With r2SCAN, we obtain for In3Sc4Y2C3 [C2/c] an average QTAIM atomic volume of Y of 16.6 Å³, an average QTAIM atomic volume of Sc of 11.2 Å³, an average QTAIM atomic volume of In of 33.8 Å³ and an average QTAIM atomic volume of C of 18.8 Å³. With r2SCAN, we obtain for Y4Ni4Ga [C2/m] an average QTAIM atomic volume of Y of 16.8 Å³, an average QTAIM atomic volume of Ni of 21.3 Å³ and an average QTAIM atomic volume of Ga of 20.6 Å³. With r2SCAN+U, we obtain for PuAgO4 [C2/m] an average QTAIM atomic volume of Ag of 15.8 Å³, an average QTAIM atomic volume of Pu of 14.3 Å³ and an average QTAIM atomic volume of O of 13.4 Å³. Calculations on TlZnRuCl6 [P312] with r2SCAN+rVV10 yield an average QTAIM atomic volume of Tl of 32.7 Å³, an average QTAIM atomic volume of Zn of 10.3 Å³, an average QTAIM atomic volume of Ru of 13.4 Å³ and an average QTAIM atomic volume of Cl of 28.5 Å³.